* SnWO4 (space group C2/c): r2SCAN with the gap of HSE06, with independent particles highest principal refractive index n_max (450 nm) 2.61